Cr3Si-type Mo3Os by r²SCAN -> formation energy 0.0 eV per atom